Simulation summary

[PBE+D3(BJ)] germanium monophosphide (GeP) in C2/m: unit-cell volume (Z = 12) = 473.4 Å³
[MACE-MPA-0 (machine-learned potential)] Mg₂Sn₂PAs₃ in Pm: unit-cell volume = 443.0 Å³, number of formula units Z = 2, volume per atom = 27.69 Å³
[DFT-r2SCAN] HfTiCo₂Ge₄ in P4mm: volume of the unit cell = 119.8 Å³, number of atoms in the cell = 8
[DFT-r2SCAN] Cs₂Zr₂₇Bi₁₈N₁₈ in C2/m: volume of the unit cell (Z = 2) = 2933 Å³, volume per atom = 22.56 Å³
[CHGNet 0.3.0 (machine-learned potential)] AlGaV₂Se₈ in C2: volume of the unit cell = 687.2 Å³, number of atoms in the cell = 24
[DFT-PBEsol] ordered Sc₀.₈Al₀.₂N in R3̄m: unit cell volume (hexagonal axes) = 317.4 Å³, number of atoms in the cell = 30
[DFT-r2SCAN] rock-salt calcium monotelluride in Fm3̄m: volume of the unit cell (Z = 4) = 259.9 Å³
[optB88-vdW] AuAgZn₂ in Fm3̄m: volume of the unit cell = 255.5 Å³, number of atoms in the cell = 16, volume per atom = 15.97 Å³
[DFT-r2SCAN] Hf₄AgSi₄ in C2/m: unit cell volume = 306.4 Å³, number of atoms in the cell = 18
[DFT-r2SCAN] V₂CrCo₃ in Cmmm: conventional cell volume = 143.3 Å³, number of formula units Z = 2
[Stillinger-Weber (force field)] Cd₄SSeTe₂ in R3m: volume of the conventional unit cell (hexagonal axes) = 718.3 Å³, number of atoms in the cell = 24
[DFT-PBEsol] cesium tribromocuprate(II) (CsCuBr₃) in C222₁: unit cell volume = 1182 Å³, number of atoms in the cell = 40, volume per atom = 29.55 Å³
[revPBE+D3] D022 TiAl3 in I4/mmm: volume of the conventional unit cell (8 atoms) = 119.8 Å³
[rev-vdW-DF2] Cu₂Sb₂O₂SSe in P4mm: unit-cell volume (8 atoms) = 127.0 Å³
[DFT-r2SCAN] CeHTe in P6̄m2: unit cell volume = 66.69 Å³, number of formula units Z = 1, volume per atom = 22.23 Å³
[MACE-MPA-0 (machine-learned potential)] ZrSc₃InGa in P3m1: unit cell volume (6 atoms) = 130.5 Å³
[r2SCAN+U] Li₅VO₂F₄ in P3̄m1: cell volume = 100.3 Å³, number of formula units Z = 1
[PBE+D3(BJ)] MoReS₄ in Cm: cell volume V (Z = 2) = 204.6 Å³, volume per atom = 17.05 Å³
[DFT-r2SCAN] Fe₄Co₈GaSi₃ in R3̄m: unit cell volume (hexagonal axes) = 531.4 Å³, number of formula units Z = 3
[r2SCAN+rVV10] Na₃VSeS₃ in P2₁: unit cell volume = 353.8 Å³, number of formula units Z = 2, volume per atom = 22.11 Å³
[r2SCAN+rVV10] LaPS in Pnma: unit cell volume = 553.4 Å³, number of atoms in the cell = 24
[PET-OMAD-S (machine-learned potential)] ordered SrSe₀.₂₅S₀.₇₅ in Pm3̄m: unit cell volume (8 atoms) = 219.3 Å³
[r2SCAN+U] CoMnF4 in P2/m: volume of the conventional unit cell (12 atoms) = 148.0 Å³
[SevenNet-l3i5 (machine-learned potential)] TiV₂NbO₈ in Pmmm: cell volume = 133.4 Å³, number of formula units Z = 1